Computed values

1. HgMnSSe [Cm]: DFT-PBEsol cell volume (16 atoms) 396.3 Å³
2. Ca2InBiN [P4/mmm]: DFT-r2SCAN cell volume (5 atoms) 114.0 Å³